Task: estimate the PBEsol result for PtCu3 (space group P63/mmc).
Answer: entropy at 298.15 K 137.24 J/(mol K)

Task: estimate the r²SCAN, harmonic, at constant volume result for NiMoN₂ (space group #194).
Answer: harmonic vibrational heat capacity at 298 K calculated with r2SCAN 72.4 J/(mol K)

Q: What does PBEsol+DMFT give for a (101) film of Mg3RhAg2 (about 9 Å thick (on the ordered crystal's own axes), with Zn for the outermost Ag)?
A: The linear specific heat coefficient γ is 5.310 mJ/(mol K²).

Q: What does PBEsol+DMFT give for Pd3Ga (space group Pm-3m)?
A: The linear specific heat coefficient γ is 7.056 mJ/(mol K²).